Crystal  Space group  expt.  Functional  Result
hexagonal trinickel silicide  P6<sub>3</sub>/mmc  Ni3Si (Pm-3m): Young's modulus 139.3 GPa; Ni3Si (cubic, Pm-3m): density 7.87 g/cm³ (calculated from X-ray lattice constants)  r2SCAN meta-GGA  shear modulus of elasticity 78.8 GPa; elastic modulus 213 GPa; Poisson's ratio ν 0.35; density 8.13 g/cm3; inverse volume compressibility 239 GPa; Ranganathan–Ostoja-Starzewski anisotropy index 0.93
tetragonal YAl<sub>11</sub>  I4<sub>1</sub>/amd  -  r2SCAN meta-GGA  shear modulus of elasticity 23.1 GPa; elastic modulus 63.5 GPa; Poisson's ratio ν 0.37; density 3.02 g/cm3; inverse volume compressibility 83.2 GPa; Ranganathan–Ostoja-Starzewski anisotropy index 0.17
rhombohedral Sc<sub>3</sub>Pd<sub>4</sub>  R-3  -  r2SCAN meta-GGA  shear modulus of elasticity 28 GPa; elastic modulus 78 GPa
NaLaCu2O4  I4/mmm  -  r²SCAN+U  shear modulus of elasticity 70 GPa; elastic modulus 179 GPa